Computed values

According to DFT (r2SCAN), La2MgAu4Zn3 (P-4m2) has a CIELAB lightness of 83, an a* of 0.00, a color parameter b* of 13 and a C* (CIELAB color) of 13.
According to DFT (r2SCAN), CaRu2GaP (I4mm) has a CIELAB lightness of 73, an a* of -4, a color parameter b* of 3 and a C* (CIELAB color) of 5.
According to r²SCAN+rVV10, AgTe (C2/m) has a CIELAB lightness of 74, an a* of -5, a color parameter b* of 14 and a C* (CIELAB color) of 15.
According to DFT (r2SCAN), Y4Rh2InGe4 (C2/m) has a CIELAB lightness of 75, an a* of 0.00, a color parameter b* of 0.00 and a C* (CIELAB color) of 0.00.
At the DFT (r2SCAN) level, Ni3AuN (Pmmm) shows a CIELAB lightness of 77, an a* of 2, a color parameter b* of 4 and a C* (CIELAB color) of 5.
According to DFT (r2SCAN), Ta5Ru6Ge (Immm) has a CIELAB lightness of 79, an a* of 0.00, a color parameter b* of 1 and a C* (CIELAB color) of 1.
At the r²SCAN+rVV10 level, RhTe5 (Cmmm) shows a CIELAB lightness of 87, an a* of -2, a color parameter b* of 3 and a C* (CIELAB color) of 3.
At the DFT (r2SCAN) level, YPd6Au2 (P4_2/mnm) shows a CIELAB lightness of 77, an a* of 0.00, a color parameter b* of 5 and a C* (CIELAB color) of 5.
At the DFT (r2SCAN) level, Hf2CoCuSn2 (P3m1) shows a CIELAB lightness of 75, an a* of -1, a color parameter b* of -1 and a C* (CIELAB color) of 1.
According to DFT (r2SCAN), La2NiRhGe4 (Amm2) has a CIELAB lightness of 73, an a* of 1, a color parameter b* of 4 and a C* (CIELAB color) of 4.
According to DFT (r2SCAN), Ti8CO4 (P-4m2) has a CIELAB lightness of 82, an a* of 0.00, a color parameter b* of 2 and a C* (CIELAB color) of 2.
At the r²SCAN+rVV10 level, La4SbAsSe2 (P2/m) shows a CIELAB lightness of 60, an a* of -5, a color parameter b* of -1 and a C* (CIELAB color) of 5.